Simulation summary

formula & symmetry & theory & result \\
\hline
BaPdZnIn & R3m & r2SCAN & average atomic basin volume of barium from Bader analysis 31.2 Å3; average atomic basin volume of palladium from Bader analysis 26.5 Å3; average atomic basin volume of zinc from Bader analysis 19.4 Å3; average atomic basin volume of indium from Bader analysis 30.6 Å3 \\
ScGaS2 & P63/mmc & r2SCAN & average atomic basin volume of scandium from Bader analysis 10.1 Å3; average atomic basin volume of gallium from Bader analysis 20.9 Å3; average atomic basin volume of sulfur from Bader analysis 26.5 Å3 \\
ScPt$_{2}$Zn$_{2}$Ga$_{2}$ & R$\bar{3}$m & r2SCAN & average atomic basin volume of scandium from Bader analysis 10.2 Å3; average atomic basin volume of platinum from Bader analysis 23.3 Å3; average atomic basin volume of zinc from Bader analysis 13.5 Å3; average atomic basin volume of gallium from Bader analysis 14.9 Å3 \\
RbAgAl$_{2}$Br$_{8}$ & P$\bar{3}$ & r2SCAN+rVV10 & average atomic basin volume of rubidium from Bader analysis 31.1 Å3; average atomic basin volume of silver from Bader analysis 20.0 Å3; average atomic basin volume of aluminum from Bader analysis 5.3 Å3; average atomic basin volume of bromine from Bader analysis 38.7 Å3 \\
magnesium indate & Cm & r2SCAN & average atomic basin volume of magnesium from Bader analysis 4.8 Å3; average atomic basin volume of indium from Bader analysis 12.9 Å3; average atomic basin volume of oxygen from Bader analysis 14.3 Å3 \\
SrBePF & P4/nmm & r2SCAN & average atomic basin volume of strontium from Bader analysis 16.7 Å3; average atomic basin volume of beryllium from Bader analysis 2.5 Å3; average atomic basin volume of phosphorus from Bader analysis 32.9 Å3; average atomic basin volume of fluorine from Bader analysis 13.3 Å3 \\
C$_{11}$H$_{17}$NO$_{6}$ & P2$_{1}$ & r2SCAN+rVV10 & average atomic basin volume of carbon from Bader analysis 7.1 Å3; average atomic basin volume of hydrogen from Bader analysis 6.2 Å3; average atomic basin volume of oxygen from Bader analysis 15.2 Å3; average atomic basin volume of nitrogen from Bader analysis 10.3 Å3 \\
HfWMn$_{2}$ & Fm$\bar{3}$m & r2SCAN & average atomic basin volume of hafnium from Bader analysis 12.3 Å3; average atomic basin volume of tungsten from Bader analysis 17.9 Å3; average atomic basin volume of manganese from Bader analysis 13.2 Å3 \\
C3H8CaNO7P & P21 & r2SCAN+rVV10 & average atomic basin volume of calcium from Bader analysis 11.7 Å3; average atomic basin volume of carbon from Bader analysis 6.1 Å3; average atomic basin volume of phosphorus from Bader analysis 2.9 Å3; average atomic basin volume of oxygen from Bader analysis 16.4 Å3; average atomic basin volume of nitrogen from Bader analysis 12.6 Å3; average atomic basin volume of hydrogen from Bader analysis 3.4 Å3 \\
Sc$_{2}$ZrGa$_{4}$ & I4/mmm & r2SCAN & average atomic basin volume of scandium from Bader analysis 11.5 Å3; average atomic basin volume of zirconium from Bader analysis 18.1 Å3; average atomic basin volume of gallium from Bader analysis 22.4 Å3 \\
ZrIn$_{5}$ & P4/mmm & r2SCAN & average atomic basin volume of zirconium from Bader analysis 18.7 Å3; average atomic basin volume of indium from Bader analysis 26.2 Å3 \\
AuCu3-type ScGa$_{3}$ & - & r2SCAN & average atomic basin volume of scandium from Bader analysis 11.2 Å3; average atomic basin volume of gallium from Bader analysis 18.8 Å3 \\